{"formula": "SrLaN", "sg": "P4/nmm", "xc": "SG4", "C11 [GPa]": 38.21, "C12 [GPa]": 77.78, "C13 [GPa]": 10.20, "C33 [GPa]": 20.11, "C44 [GPa]": 13.68}
{"formula": "InAu2Al", "sg": "P4/mmm", "xc": "PBEsol", "remark": "doubtful: the cell is unstable against strain in DFT", "C11 [GPa]": 92.70, "C12 [GPa]": 99.05, "C13 [GPa]": 82.73, "C33 [GPa]": 92.53, "C44 [GPa]": -25.65}